Simulation summary

formula; space group; functional; result
rhombohedral AlRhF6; R-3; DFT-HSE06; conventional cell volume (hexagonal axes, 24 atoms) 278.1 Å³
monoclinic ScIn2GaAl3N7; Cm; DFT-PBEsol; "conventional cell volume 346.7 Å³; number of formula units Z 2"
tetragonal PbTiO2Se; P4/mmm; RPBE; conventional cell volume (Z = 1) 87.60 Å³
Ta4Os; I4/m; rev-vdW-DF2; "conventional cell volume 170.5 Å³; number of atoms in the cell 10; volume per atom 17.05 Å³"
trigonal NaLaNiH6; P3m1; DFT-r2SCAN; "conventional cell volume (Z = 1) 88.02 Å³; volume per atom 9.780 Å³"
rhombohedral aluminum arsenide (AlAs); R-3m; DFT-PBE; conventional cell volume (hexagonal axes, 6 atoms) 112.0 Å³
monoclinic C6H4S4; P2_1/c; r2SCAN+D3(BJ); "conventional cell volume 758.9 Å³; number of atoms in the cell 56"
triclinic Sr2YBiSe5; P-1; DFT-r2SCAN; conventional cell volume (Z = 2) 564.1 Å³
rhombohedral NaLiTa2O6; R3; MACE-MPA-0+D3(BJ) (machine-learned potential); "conventional cell volume (hexagonal axes) 342.1 Å³; number of formula units Z 3; volume per atom 11.40 Å³"
BaBiO2Cl; Cmcm; PET-OMat-S (machine-learned potential); "conventional cell volume (Z = 4) 463.5 Å³; volume per atom 23.18 Å³"
orthorhombic WBi; Pmma; r2SCAN+rVV10; "conventional cell volume 1975 Å³; number of formula units Z 40"
tetragonal K2Cd2F4BrCl; I4mm; DFT-PBEsol; conventional cell volume (20 atoms) 436.3 Å³
tetragonal ordered Hg0.25Zn0.75S; I-42m; r2SCAN+rVV10; "conventional cell volume 331.7 Å³; number of atoms in the cell 16"
tetragonal Cr(SO4)F; P4/n; r2SCAN+U; conventional cell volume (14 atoms) 149.5 Å³
orthorhombic RbKAgSb; Ama2; rev-vdW-DF2; conventional cell volume (16 atoms) 567.9 Å³
K4Br2IClF4; Amm2; DFT-r2SCAN; "conventional cell volume 585.5 Å³; number of formula units Z 2"